First-principles data

At the HSE06 hybrid DFT level, Be<sub>3</sub>MnSe<sub>4</sub> in No. 215 (remark: not the ground state) shows a net moment m per formula unit of 5.00 μB. At the DFT (PBEsol) level, CdPbS<sub>2</sub> in No. 166 shows a net moment of 0.00 μB/formula unit. At the r2SCAN meta-GGA level, In10Sn6S21 in P1 shows a net magnetic moment of 0.00 μB per formula unit. According to r2SCAN+D4, CuKrAt in No. 129 has a net moment of 0.00 μB/formula unit. At the r2SCAN meta-GGA level, Cu<sub>3</sub>NiRuCo<sub>2</sub> in No. 42 (remark: another spin order may be lower) shows a net moment per formula unit of 4.52 μB. According to r2SCAN meta-GGA, Au<sub>2</sub>Mo<sub>4</sub>Ca in No. 38 has a total magnetic moment per formula unit of 0.00 μB. According to HSE06 hybrid DFT, Zn7Be4Si5B2O24 in P1 has a magnetic moment of 0.00 μB per formula unit. According to PBE+D3, FeTmO<sub>3</sub> in No. 62 (remark: in its own antiferromagnetic order; 4f moments left out) has a total magnetic moment per formula unit of 0.00 μB. At the r2SCAN meta-GGA level, Ta6Cr7 in R-3m shows a total magnetic moment of 0.00 μB/formula unit. According to optB86b-vdW, trigonal Mg<sub>3</sub>Sb<sub>2</sub> has a net moment of 0.00 μB/formula unit. According to r2SCAN meta-GGA, Li<sub>4</sub>O<sub>3</sub> in No. 166 has a total magnetic moment of 0.00 μB/formula unit. According to DFT-LDA, TiMo3S2Se4Te2 in P3m1 has a magnetic moment of 0.00 μB/formula unit. According to r2SCAN meta-GGA, δ′-LiAl3 in Pm-3m has a magnetic moment of 0.00 μB per formula unit. At the r2SCAN meta-GGA level, LiMn4Ir2Pt4Cu in P4/mmm shows a net magnetic moment of 0.00 μB/formula unit. According to r2SCAN+rVV10, Ga<sub>2</sub>MgI<sub>4</sub> in No. 12 has a net moment m per formula unit of 0.00 μB. According to DFT (PBEsol), GaFe<sub>6</sub>Ge in No. 123 has a total moment μ<sub>tot</sub> of 13.31 μB per formula unit. According to r2SCAN+rVV10, Mn<sub>2</sub>KSbSe in No. 107 has a total spin moment of 0.00 μB/formula unit. At the r2SCAN+rVV10 level, CoK<sub>2</sub>IO<sub>6</sub> in No. 139 shows a magnetic moment of 0.00 μB per formula unit. According to r2SCAN meta-GGA, NiCuNa<sub>2</sub>F<sub>6</sub> in No. 14 has a total moment μ<sub>tot</sub> of 0.00 μB per formula unit. According to r2SCAN meta-GGA, PtCr<sub>3</sub>N in No. 115 has a magnetic moment of 0.00 μB/formula unit. According to optB86b-vdW, CuYAs<sub>2</sub> in No. 129 has a total spin moment of 0.00 μB per formula unit. According to r2SCAN meta-GGA, SbSi<sub>2</sub>As<sub>9</sub>Te<sub>3</sub>Se<sub>3</sub> in No. 146 has a total moment μ<sub>tot</sub> of 0.00 μB per formula unit. At the r2SCAN meta-GGA level, YPt2Ga3 in P6/mmm shows a total magnetic moment of 0.00 μB/formula unit. At the HSE06 hybrid DFT level, CoIr<sub>2</sub>Sc in No. 123 (remark: another spin order may be lower) shows a magnetic moment of 2.50 μB/formula unit. At the DFT (PBEsol) level, SnMn<sub>2</sub>MgO<sub>6</sub> in No. 146 shows a net moment of 8.0 μB/formula unit. At the r2SCAN meta-GGA level, Cr5Ga2Si in I4/mcm shows a magnetic moment per formula unit of 0.00 μB. According to HSE06 hybrid DFT, Pd<sub>3</sub>Fe<sub>2</sub>Mn<sub>2</sub> in No. 44 (remark: another spin order may be lower) has a magnetic moment of 14.29 μB/formula unit. At the r2SCAN+rVV10 level, SnNa<sub>3</sub>Cl<sub>7</sub> in No. 8 shows a magnetic moment per formula unit of 0.00 μB. According to HSE06 hybrid DFT, Pd<sub>3</sub>Ir<sub>2</sub>Fe<sub>2</sub> in No. 160 (remark: another spin order may be lower) has a net moment of 8.77 μB/formula unit. At the r2SCAN+U+rVV10 level, Cs3TlMn2I8 in P-3m1 shows a net moment per formula unit of 0.00 μB. At the r2SCAN+D3(BJ) level, MoZrS<sub>3</sub>Te in No. 156 (remark: doubtful: two programs disagree under rVV10; another spin order may be lower) shows a net moment per formula unit of 0.75 μB. According to DFT (PBEsol), RuMn in No. 221 has a net moment per formula unit of 3.04 μB.